Simulation summary

Crystal, Symmetry, lab value, Theory, Result
InAg6Sb, No. 123, -, r2SCAN, shear modulus G 25.2 GPa; modulus of elasticity in tension 69.2 GPa; Poisson's ratio ν 0.37; density 9.73 g/cm3; bulk modulus −V(∂P/∂V) 90.1 GPa; universal anisotropic index 0.32
YLaSb2O8, No. 82, -, r2SCAN, shear modulus G 40.5 GPa; modulus of elasticity in tension 110 GPa; Poisson's ratio ν 0.36; density 6.16 g/cm3; bulk modulus −V(∂P/∂V) 129 GPa; universal anisotropic index 2.4
TaLu3O7, No. 2, -, r2SCAN, shear modulus G 83 GPa; modulus of elasticity in tension 216 GPa
Sn2Cr3Se8, No. 12, -, r2SCAN, shear modulus G 29.5 GPa; modulus of elasticity in tension 71.8 GPa; Poisson's ratio ν 0.22; density 5.53 g/cm3; bulk modulus −V(∂P/∂V) 41.1 GPa; universal anisotropic index 0.37
Y2O2Se, P-3m1, -, r2SCAN, shear modulus G 67.5 GPa; modulus of elasticity in tension 170 GPa; Poisson's ratio ν 0.26; density 5.54 g/cm3; bulk modulus −V(∂P/∂V) 118 GPa; universal anisotropic index 0.10
PtY8As3Se4, No. 166, -, r2SCAN, shear modulus G 41.8 GPa; modulus of elasticity in tension 106 GPa; Poisson's ratio ν 0.26; density 6.14 g/cm3; bulk modulus −V(∂P/∂V) 74.8 GPa
tetratin triphosphide, No. 166, -, PBEsol, shear modulus G 39 GPa; modulus of elasticity in tension 97 GPa
MnZnTeO6, No. 163, -, r²SCAN+U, shear modulus G 66.5 GPa; modulus of elasticity in tension 174 GPa; Poisson's ratio ν 0.31; density 5.92 g/cm3; bulk modulus −V(∂P/∂V) 143 GPa; universal anisotropic index 1.2
SnAl2Sr3O9, No. 164, -, r2SCAN, shear modulus G 80.9 GPa; modulus of elasticity in tension 208 GPa; Poisson's ratio ν 0.29; density 5.45 g/cm3; bulk modulus −V(∂P/∂V) 164 GPa; universal anisotropic index 0.03
Y4GeO8, No. 62, Y4GeO8 (phase not stated): density = 5.1 g/cm³, r2SCAN, shear modulus G 58.5 GPa; modulus of elasticity in tension 153 GPa; Poisson's ratio ν 0.31; density 5.26 g/cm3; bulk modulus −V(∂P/∂V) 127 GPa; universal anisotropic index 0.47
Nb5VRu4, C2/m, -, r2SCAN, shear modulus G 91.0 GPa; modulus of elasticity in tension 241 GPa; Poisson's ratio ν 0.32; density 9.72 g/cm3; bulk modulus −V(∂P/∂V) 227 GPa; universal anisotropic index 0.08
AlCuP2S6, No. 146, -, r²SCAN+rVV10, shear modulus G 23.0 GPa; modulus of elasticity in tension 57.2 GPa; Poisson's ratio ν 0.25; density 2.90 g/cm3; bulk modulus −V(∂P/∂V) 27.7 GPa; universal anisotropic index 7.0
PtCo2V, No. 59, -, r2SCAN, shear modulus G 101 GPa; modulus of elasticity in tension 258 GPa
MnPO3F·2H2O, No. 2, -, r²SCAN+U+rVV10, shear modulus G 22.8 GPa; modulus of elasticity in tension 58.6 GPa; Poisson's ratio ν 0.29; density 2.83 g/cm3; bulk modulus −V(∂P/∂V) 40.8 GPa; universal anisotropic index 1.0
TeS2O8, No. 5, -, r²SCAN+rVV10, shear modulus G 13 GPa; modulus of elasticity in tension 34 GPa
Hf4N3, No. 166, -, r2SCAN, shear modulus G 151 GPa; modulus of elasticity in tension 374 GPa
ZnCo3B2, No. 12, -, r2SCAN, shear modulus G 107 GPa; modulus of elasticity in tension 275 GPa
NiZr6Se2, No. 189, -, r2SCAN, shear modulus G 67.9 GPa; modulus of elasticity in tension 173 GPa; Poisson's ratio ν 0.27; density 7.25 g/cm3; bulk modulus −V(∂P/∂V) 128 GPa; universal anisotropic index 0.05
ReNb2B2, No. 127, -, r2SCAN, shear modulus G 205 GPa; modulus of elasticity in tension 501 GPa
Ta4CN3, Pm-3m, -, r2SCAN, shear modulus G 158 GPa; modulus of elasticity in tension 412 GPa
Ca2LaN2, R-3m, -, r²SCAN+rVV10, shear modulus G 17.4 GPa; modulus of elasticity in tension 46.7 GPa; Poisson's ratio ν 0.35; density 3.72 g/cm3; bulk modulus −V(∂P/∂V) 47.1 GPa; universal anisotropic index 23
CuCr2S4, Fd-3m, -, r2SCAN, shear modulus G 42.2 GPa; modulus of elasticity in tension 111 GPa; Poisson's ratio ν 0.31; density 4.13 g/cm3; bulk modulus −V(∂P/∂V) 97.4 GPa; universal anisotropic index 0.03
TiCu2O3, No. 49, -, r2SCAN, shear modulus G 23 GPa; modulus of elasticity in tension 65 GPa
Bi2CaO4, No. 12, -, r2SCAN, shear modulus G 28.5 GPa; modulus of elasticity in tension 71.9 GPa; Poisson's ratio ν 0.26; density 7.15 g/cm3; bulk modulus −V(∂P/∂V) 46.0 GPa; universal anisotropic index 1.9
Sn4CuSr, No. 11, -, r2SCAN, shear modulus G 19.3 GPa; modulus of elasticity in tension 51.1 GPa; Poisson's ratio ν 0.33; density 6.61 g/cm3; bulk modulus −V(∂P/∂V) 48.8 GPa; universal anisotropic index 0.79
Pt6Ba2GeSi, No. 12, -, r2SCAN, shear modulus G 37.1 GPa; modulus of elasticity in tension 101 GPa; Poisson's ratio ν 0.36; density 12 g/cm3; bulk modulus −V(∂P/∂V) 116 GPa; universal anisotropic index 0.51
VScGe, No. 139, -, PBEsol, shear modulus G 41 GPa; modulus of elasticity in tension 111 GPa
ZnFeY3, No. 12, -, r2SCAN, shear modulus G 19.1 GPa; modulus of elasticity in tension 51.0 GPa; Poisson's ratio ν 0.33; density 5.14 g/cm3; bulk modulus −V(∂P/∂V) 51.0 GPa; universal anisotropic index 0.93
ZnCo4Hf5, No. 123, -, r2SCAN, shear modulus G 77.7 GPa; modulus of elasticity in tension 198 GPa; Poisson's ratio ν 0.27; density 12.2 g/cm3; bulk modulus −V(∂P/∂V) 144 GPa; universal anisotropic index 0.07
Sc2PtSi, Amm2, -, r2SCAN, shear modulus G 50 GPa; modulus of elasticity in tension 130 GPa
Nb8La3O24, No. 12, -, r2SCAN, shear modulus G 78 GPa; modulus of elasticity in tension 206 GPa
jadarite (LiNaHSiB3O8), -, -, r2SCAN, shear modulus G 37.7 GPa; modulus of elasticity in tension 92.8 GPa; Poisson's ratio ν 0.23; density 2.47 g/cm3; bulk modulus −V(∂P/∂V) 56.9 GPa; universal anisotropic index 0.87